Within r2SCAN+D3(BJ), methane (space group C2/c) (external pressure of 8 GPa) is found to have a lowest Γ-point phonon frequency excluding acoustic modes (imaginary reported as negative) of 155.5 cm⁻¹.